Formula & Symmetry & System & Functional & Remark & Result & lab value \\
\hline
Te$_{89}$Se$_{6}$Ge$_{5}$ glass & - & - & r²SCAN+rVV10 & a learned potential made the glass & mass density (ρ) 5.61 g/cm³ & - \\
As3 Pt4 Sn1 Sr2 & P$\bar{4}$m2 & - & r2SCAN & - & unscreened plasma frequency 4.23 eV; v$_{F}$,rms 4.80 ×10⁵ m/s; ρ$_{0λ}$ product 14.6 ×10⁻¹⁶ Ω m²; plasma frequency along the direction where it is lowest 3.32 eV; maximum plasma energy ħω_p 4.61 eV; ρ × λ (best axis) 12.6 ×10⁻¹⁶ Ω m² & - \\
Au2 Mo1 & C2/c & - & HSE06 & - & calculated electronic band gap 0.00 eV & - \\
Ba1 C1 V1 & P2/c & - & r2SCAN & the magnetic order is undecided & net magnetization 0.01 Bohr magnetons per atom & - \\
Ca1 La9 Y2 & P4/mmm & - & r2SCAN & - & 11 component of the elastic stiffness tensor in Voigt notation 40.9 GPa; 12 component of the elastic stiffness tensor in Voigt notation 17.2 GPa; 13 component of the elastic stiffness tensor in Voigt notation 17.0 GPa; 33 component of the elastic stiffness tensor in Voigt notation 42.2 GPa; 44 component of the elastic stiffness tensor in Voigt notation 26.1 GPa; 66 component of the elastic stiffness tensor in Voigt notation 27.2 GPa & - \\
Ag3CuIn4Te8 & P-4 & - & r²SCAN+SOC & The undoped crystal's own electrons and holes change the coefficient by 10 μV/K or more up to 10¹⁸ per cm³ at 600 K and up to 10¹⁹ at 900 K, and the second set's often at heavier doping and lower temperature too. Those values, of which some even have their sign reversed, hang on the gap, and on giving electrons and holes the same relaxation time. r2SCAN usually makes a gap too narrow. HSE06 gives these bands a gap of 0.77 eV & a-axis Seebeck coefficient α$_{a}$ (undoped, T = 300 K) -456 μV/K; a-axis Seebeck coefficient α$_{a}$ (undoped, T = 600 K) -222 μV/K; a-axis Seebeck coefficient α$_{a}$ (undoped, T = 900 K) -151 μV/K; thermoelectric power of the undoped crystal parallel to the c axis at 300 K -450 μV/K; thermoelectric power of the undoped crystal parallel to the c axis at 600 K -221 μV/K; thermoelectric power of the undoped crystal parallel to the c axis at 900 K -153 μV/K & - \\
Hf1 Si2 Zr1 & Pmc2$_{1}$ & - & r2SCAN & - & Hf 5d partial density of states at the Fermi level per eV per Hf atom 0.31; Zr 4d partial density of states at the Fermi level per eV per Zr atom 0.33; Si 3p partial density of states at the Fermi level per eV per Si atom 0.060 & - \\
C$_{10}$H$_{10}$OS & P$\bar{1}$ & - & r²SCAN+rVV10 shifted to the HSE06 gap & - & n$_{∞}$ 1.79; high-frequency dielectric constant 3.19; optical constant n at 589 nm 1.83; static electronic birefringence 0.278; optical birefringence at 589 nm 0.311; Abbe number (ν$_{d}$) 25 & - \\
Ni2 O5 Sr3 & Immm & - & r²SCAN+U & - & G-modulus 76 GPa; elastic modulus 189 GPa & - \\
2H-WSe$_{2}$ & - & phosphorus dopant on a selenium site, at the chemical potential limit most favorable to the defect & r²SCAN+rVV10 with HSE06 band edges & - & formation energy with the Fermi level at midgap 0.54 eV & - \\
scheelite-type LuVO$_{4}$ & - & (110) in-plane biaxial strain of +1.2% & MS2 & - & calculated minimum direct band gap 2.782 eV & unstrained LuVO4 (I41/amd): band gap = 3.8 eV (single crystal) \\
TcP3 & Pnma & - & r²SCAN shifted to the HSE06 gap & - & n$_{∞}$ 4.11; high-frequency dielectric constant 16.9; optical constant n at 589 nm 4.47; static electronic birefringence 0.298; optical birefringence at 589 nm 0.428; direct optical absorption onset E$_{onset}$ at 1 μm⁻¹ 0.98 eV & - \\
Hf6 O1 & P$\bar{3}$1m & keeping the Ti$_{6}$O lattice & HSE06 & without LO-TO splitting & highest Γ-point phonon frequency 630 1/cm & - \\
Al1 Ni2 Y1 & P6$_{3}$/mmc & keeping the ScNi$_{2}$Al lattice & PBEsol & - & density of states within about 0.2 eV of the Fermi energy 0.557 states/eV per atom & - \\
Al2 Mg1 Sc3 & P4/mmm & - & r2SCAN & - & V$_{zz}$ at the Mg nucleus 0.82 ×10²¹ V/m²; asymmetry parameter η of the Mg EFG tensor 0.00; absolute value of eQV_zz/h at the magnesium nucleus 3.94 MHz; highest-frequency Mg NQR line 1.18 MHz; V$_{zz}$ at the Al nucleus -0.57 ×10²¹ V/m²; asymmetry parameter η of the Al EFG tensor 0.00 & - \\
Ag1 Al1 Se4 Si1 & I$\bar{4}$ & at a temperature of 600 K & r²SCAN+rVV10 & - & κ$_{L}$ along a 1.1 W m⁻¹ K⁻¹; lattice thermal conductivity along the b axis 1.1 W m⁻¹ K⁻¹; κ$_{lat}$ (c axis) 1.0 W m⁻¹ K⁻¹ & - \\
C1 N3 Ti4 & Pm$\bar{3}$m & at a temperature of 300 K & r2SCAN & - & phonon frequency below which 50% of the heat is carried 151 1/cm; phonon frequency below which 90% of the heat is carried 232 1/cm & - \\
Ba3Fe2NbO9 & P-3m1 & - & r²SCAN+U & - & centroid of the Ba-projected phonon DOS 118 1/cm; centroid of the Fe-projected phonon DOS 231 1/cm; centroid of the Nb-projected phonon DOS 241 1/cm; centroid of the O-projected phonon DOS 351 1/cm & - \\
Nb1 Zn2 Zr3 & Cmmm & - & r2SCAN & - & absorption cross section per particle volume (C$_{abs}$/V) for a small sphere immersed in water, 400 to 700 nm 13 μm²/μm³; absorption cross section per particle volume (C$_{abs}$/V) for a small sphere immersed in water, 700 to 1350 nm 5.5 μm²/μm³ & - \\
As2 Ba1 Pd1 Pt1 & I4/mmm & - & r2SCAN & - & absorption cross section per particle volume (C$_{abs}$/V) for a small sphere immersed in water, 400 to 700 nm 22 μm²/μm³; absorption cross section per particle volume (C$_{abs}$/V) for a small sphere immersed in water, 700 to 1350 nm 8.0 μm²/μm³ & - \\
C$_{7}$H$_{7}$BrSe & Pna2$_{1}$ & - & r²SCAN+rVV10 & - & carbon 2p occupation number per atom 3.1; hydrogen 1s occupation number per atom 0.7; centre of gravity of the occupied H 1s states with respect to the top of the valence band -6.34 eV; selenium 4p occupation number per atom 4.0; centre of gravity of the occupied Se 4p states with respect to the top of the valence band -2.62 eV; bromine 4p occupation number per atom 5.1 & - \\
Ti9S2 & I41/amd & - & r2SCAN & - & nearest-neighbour Ti–S distance 2.38 Å; smallest titanium–titanium separation d$_{min}$ 2.61 Å & - \\
H2 I1 La1 & R$\bar{3}$m & - & LDA & doubtful: it includes the strain energy of another functional's geometry & formation energy per atom -1.19 eV atom⁻¹ & - \\
Al3 Cu1 Ir2 Y3 & P$\bar{6}$2m & - & PBEsol & - & frequency of the lowest Γ-point optical mode (negative values denote imaginary frequencies) 80.20 1/cm; basal-plane ρ$_{e}$-ph at 300 K 55.79 μΩ cm; phonon resistivity ρ$_{ph}$ parallel to c at T = 300 K 22.06 μΩ cm; electron-phonon coupling strength λ 0.432; electron mean free path at 300 K 5.490 nm & - \\